Simulation summary

MoPt3 (No. 221), -1.5% biaxial strain parallel to (001)
functional: PBEsol+DMFT
Sommerfeld coefficient: 20.312 mJ/(mol K²)

W4Nb3 (No. 166)
functional: PBEsol+DMFT
Sommerfeld coefficient: 7.651 mJ/(mol K²)

β-Ti3Au (Pm-3n)
functional: PBEsol+DMFT
Sommerfeld coefficient: 10.644 mJ/(mol K²)

PdAuNiSn2 (No. 156), -0.5% biaxial strain parallel to (10-10)
functional: PBEsol+DMFT
Sommerfeld coefficient: 5.710 mJ/(mol K²)

Ru4Al3Ge (No. 123), constrained to the Fe4Al3Ge lattice
functional: PBEsol+DMFT
Sommerfeld coefficient: 11.440 mJ/(mol K²)

CoRh2Ni (No. 119)
functional: PBEsol+DMFT
Sommerfeld coefficient: 33.292 mJ/(mol K²)

IrCo3 (Imm2), +0.8% biaxial strain in the (001) plane
functional: PBEsol+DMFT
Sommerfeld coefficient: 46.08 mJ/(mol K²)

Co2Ir2NiAg (Amm2)
functional: PBEsol+DMFT
Sommerfeld coefficient: 48.060 mJ/(mol K²)

HfPdFeGa (No. 119)
functional: PBEsol+DMFT
Sommerfeld coefficient: 20.772 mJ/(mol K²)

Co5Ag3 (No. 65)
functional: PBEsol+DMFT
Sommerfeld coefficient: 284.32 mJ/(mol K²)

Zr2V2SiGe (No. 107)
functional: PBEsol+DMFT
Sommerfeld coefficient: 9.666 mJ/(mol K²)

Mn2Cr3WB8 (C2)
functional: PBEsol+DMFT
Sommerfeld coefficient: 70.67 mJ/(mol K²)